{"compound": "Sc4GaGe3O4", "space_group": "P3m1", "method": "r²SCAN", "smallest principal value of the phonon-limited resistivity tensor at 300 K [uOhm cm]": 34.03}
{"compound": "HgTe5", "space_group": "P3221", "method": "r2SCAN+rVV10", "calculated energy gap [eV]": 0.95}
{"compound": "Ti2VNi3", "space_group": "R-3m", "system": "ε_[1-100] = +2%, uniaxial", "method": "PET-MAD-S 1.6 (machine-learned potential)", "atomic volume [Å3/atom]": 12.9}
{"compound": "Ba4SrMg", "space_group": "P4/mmm", "method": "r²SCAN", "ωp [eV]": 2.06, "rms band velocity at the Fermi level [×10⁵ m/s]": 3.05, "ρ·λ [×10⁻¹⁶ Ω m²]": 40.2, "smallest intraband plasma frequency [eV]": 1.47, "highest plasma frequency ωp in any direction [eV]": 2.29, "ρ0λ along the best axis [×10⁻¹⁶ Ω m²]": 32.6}
{"compound": "Zn2P3Cl", "space_group": "C2/c", "method": "r²SCAN", "formation enthalpy [eV/atom]": -0.55}
{"compound": "Zn7Ga3", "space_group": "P-1", "method": "r²SCAN", "spectral reflectance R(λ) at 450 nm [%]": 80, "spectral reflectance R(λ) at 550 nm [%]": 77, "spectral reflectance R(λ) at 633 nm [%]": 75, "spectral reflectance R(λ) at 650 nm [%]": 75}
{"compound": "C30H32Cl2Cu2N6O2S2", "space_group": "C2/m", "method": "r2SCAN+rVV10", "formation enthalpy [eV/atom]": -0.09}
{"compound": "D019 Ti3Sn(10-11) surface", "system": "6.9 Å thin film", "method": "LDA", "remark": "doubtful: it includes the strain energy of another functional's geometry", "surface energy per unit area [J/m2]": 2.19}
{"compound": "Al0.125Ga0.875As0.4375Sb0.5625/Al0.875Ga0.125As0.4375Sb0.5625 on InP(001)", "method": "HSE06 + SOC", "barrier height for electrons going from Al0.125Ga0.875As0.4375Sb0.5625 to Al0.875Ga0.125As0.4375Sb0.5625 [eV]": 0.296, "barrier height for holes going from Al0.125Ga0.875As0.4375Sb0.5625 to Al0.875Ga0.125As0.4375Sb0.5625 [eV]": 0.323, "calculated bandgap of Al0.125Ga0.875As0.4375Sb0.5625 [eV]": 0.861, "calculated bandgap of Al0.875Ga0.125As0.4375Sb0.5625 [eV]": 1.481}
{"compound": "BiGaO3", "space_group": "Cm", "system": "external pressure of 9 GPa", "method": "r2SCAN+D3(BJ)-ATM", "lowest optical phonon frequency at Γ (imaginary shown as negative) [cm^-1]": 53.37, "mean electronic dielectric constant ε∞": 5.439, "directionally averaged long-wavelength refractive index": 2.332}
{"compound": "β-WB", "space_group": "Cmcm", "system": "ε_[001] = -0.5%, uniaxial", "method": "r²SCAN", "lowest optical phonon frequency at Γ (imaginary shown as negative) [cm^-1]": 153.8}
{"compound": "BiSbP", "space_group": "P-1", "method": "r2SCAN+rVV10", "atomic volume [Å3/atom]": 28.7}
{"compound": "Zr4N5", "space_group": "C2/m", "system": "interstitial B", "method": "r²SCAN", "binding energy of a single interstitial B atom [eV]": -1.95, "ΔV on adding one B atom [Å^3]": 1.9, "M_tot(host cell + one B atom) − M_tot(host cell) [Bohr magnetons]": 0.00}
{"compound": "MnRhSe4", "space_group": "P2/m", "method": "r2SCAN+rVV10", "mass density [g/cm^3]": 6.58}
{"compound": "Cmc21 Sr2Nb2O7(010) deposited on Amm2 KNbO3(010)", "method": "r2SCAN+rVV10", "W_sep [J/m2]": 0.874, "shortest interfacial contact distance [Å]": 2.45, "interface dipole (ID) [eV]": -0.0122}
{"compound": "CsRbOs2O8", "space_group": "C2/m", "method": "r2SCAN+rVV10 shifted to the HSE06 gap", "calculated offset of the absorption onset above the band gap [eV]": 0.01, "direct absorption edge (α = 10 μm⁻¹) [eV]": 5.21, "direct optical absorption coefficient α at λ = 589 nm [per μm]": 0.00, "ideal solar cell efficiency η (thickness L = 0.5 μm, direct absorption) [%]": 13.5}
{"compound": "KCoTaS3", "space_group": "P21/m", "method": "r²SCAN", "DOS(EF) [per eV per atom]": 0.16}
{"compound": "Li2O", "space_group": "P42/mnm", "system": "p-type carriers", "method": "r2SCAN + SOC", "Seebeck coefficient S at T = 600 K and doping concentration 1e+18 cm⁻³ [μV/K]": 711, "Seebeck coefficient S at T = 600 K and doping concentration 1e+19 cm⁻³ [μV/K]": 513, "Seebeck coefficient S at T = 600 K and doping concentration 1e+20 cm⁻³ [μV/K]": 318, "Seebeck coefficient S at T = 600 K and doping concentration 1e+21 cm⁻³ [μV/K]": 144}
{"compound": "Ca2CuZn2As3", "space_group": "P63/mmc", "system": "at a temperature of 300 K", "method": "r²SCAN", "lattice thermal conductivity κL in the a direction [W/mK]": 4.7, "lattice thermal conductivity along the b axis [W/mK]": 4.7, "lattice thermal conductivity along the c axis [W/mK]": 2.1}
{"compound": "Ca2GaSi", "space_group": "Amm2", "method": "r²SCAN", "lightness in the CIE L*a*b* color space": 74, "color coordinate a*": 3, "CIELAB yellow-blue coordinate b*": 6, "C*": 7}
{"compound": "Ti2Al3", "space_group": "P4/m", "method": "r²SCAN", "ε1 at 633 nm": 0.72, "ε2 at 633 nm": 20}
{"compound": "Sc6In2N", "space_group": "Fm-3m", "method": "r²SCAN", "unscreened Drude plasma energy [eV]": 2.35, "lowest volume plasmon energy Ep [eV]": 12.70, "solar absorptance αs (opaque) [%]": 50, "daylight transmission at 10 nm thickness [%]": 35, "average imaginary part of the interband relative permittivity (800–2500 nm)": 23}
{"compound": "Y2CuAg", "space_group": "Amm2", "method": "r²SCAN", "EFG Vzz (Cu) [×10²¹ V/m²]": -3.62, "asymmetry parameter η of the Cu EFG tensor": 0.43, "Cu NQCC (absolute value) [MHz]": 19.2, "highest zero-field quadrupole resonance frequency of the Cu nuclei [MHz]": 9.91, "EFG Vzz (Ag) [×10²¹ V/m²]": -9.13, "asymmetry parameter η of the Ag EFG tensor": 0.57}
{"compound": "LaIrPt", "space_group": "P-6m2", "method": "r²SCAN", "mean net atomic charge of La from Bader analysis [e]": 1.72, "mean net atomic charge of Ir from Bader analysis [e]": -0.82, "mean net atomic charge of Pt from Bader analysis [e]": -0.91}
{"compound": "Fm-3m LiF(100) deposited on Pa-3 RuS2(100)", "method": "r2SCAN+rVV10", "W_sep [J/m2]": 0.319, "shortest interfacial contact distance [Å]": 2.77, "interface dipole (ID) [eV]": -0.152}
{"compound": "LiNaPb2Cl6", "space_group": "R3", "system": "R3 chemical order, 25% hetero-pairs", "method": "r²SCAN", "atomic volume [Å3/atom]": 27.2}
{"compound": "Na6Ni3MnSb2O12", "space_group": "P2", "method": "r2SCAN+U", "⟨V_Bader⟩(Na) [Å^3]": 7.7, "⟨V_Bader⟩(Ni) [Å^3]": 9.3, "⟨V_Bader⟩(Mn) [Å^3]": 9.8, "⟨V_Bader⟩(Sb) [Å^3]": 9.1, "⟨V_Bader⟩(O) [Å^3]": 13.6}
{"compound": "RhPdAs", "space_group": "P4/nmm", "method": "LDA", "DOS near EF (about ±0.2 eV) [states/eV per atom]": 0.141}
{"compound": "VPdS2", "space_group": "P-6m2", "system": "(11-20) surface, 4.6 Å film", "method": "LDA", "remark": "doubtful: it includes the strain energy of another functional's geometry", "surface energy per unit area [J/m2]": 1.44}
{"compound": "Y3Pd4Sn4", "space_group": "Immm", "method": "r²SCAN", "calculated band gap in the presence of spin-orbit coupling [eV]": 0.00}
{"compound": "Ca3HfZr2N6", "space_group": "C2/m", "system": "Ca on Zr's site, in the growth that favours it most", "method": "r2SCAN with HSE06 band edges", "remark": "further charges may be stable", "E_form at the VBM (q = 0) [eV]": 2.75, "E_form at the VBM (q = -1) [eV]": 2.76, "E_form at the VBM (q = -2) [eV]": 2.76}
{"compound": "KPu2O7", "space_group": "Pm", "method": "r2SCAN+U", "per-atom electron population of the occupied K(3p) states": 6.0, "band center ε_3p − E_VBM of occupied K states [eV]": -11.94, "per-atom electron population of the occupied Pu(6d) states": 1.5, "band center ε_6d − E_VBM of occupied Pu states [eV]": -3.62, "per-atom electron population of the occupied Pu(5f) states": 4.7, "band center ε_5f − E_VBM of occupied Pu states [eV]": -2.20}